{"formula": "Mn2Hf3MoN3", "sg": "Cmme, orthorhombic", "xc": "r2SCAN", "magnetic moment per formula unit [μB]": 0.00}
{"formula": "Mg2RuPt", "sg": "Fm-3m", "xc": "r2SCAN", "net magnetic moment [μB per formula unit]": 0.00}
{"formula": "Ca3MoN4", "sg": "Pmn21, orthorhombic", "xc": "HSE06", "total spin moment per formula unit [μB]": 0.00}
{"formula": "CsFeO2", "sg": "P212121, orthorhombic", "xc": "r2SCAN", "total spin moment [μB per formula unit]": 0.00}
{"formula": "CrPd3Cu3", "sg": "P63/m, hexagonal", "xc": "GAM", "remark": "not the ground state", "net magnetic moment [μB/formula unit]": 4.00}
{"formula": "V3Cr3Pd2", "sg": "R32, rhombohedral", "xc": "PBEsol+SOC", "remark": "another spin order may be lower", "total spin moment [μB/formula unit]": 2.20}
{"formula": "Pd7TlH", "sg": "F-43m, cubic", "xc": "r2SCAN", "total spin moment [μB/formula unit]": 0.00}
{"formula": "Zr2Ti2VN5", "sg": "Imm2, orthorhombic", "xc": "PBE", "remark": "another spin order may be lower", "net moment per formula unit [μB]": 1.05}